DFT results

Crystal  Space group  Functional  Width of hyperbolic range [eV]  Mean interband ε2 from 800 to 2500 nm
BaCu3Ge2  C2/m, #12  r2SCAN meta-GGA  0.00  24
LiPd  P-6m2  r2SCAN meta-GGA  1.39  14
Hf6NiTe2  P-62m, #189  r2SCAN meta-GGA  0.00  37
LaMg4Ga2  Cmmm  r2SCAN meta-GGA  0.00  33
Mg4RhAg2  R-3m, #166  r2SCAN meta-GGA  0.00  30
La3RuPd2  Cmmm  r2SCAN meta-GGA  0.00  34
Rh5Zn  Cmmm  r2SCAN meta-GGA  0.00  100
CaPtGaSn  Cmc21  r2SCAN meta-GGA  0.00  28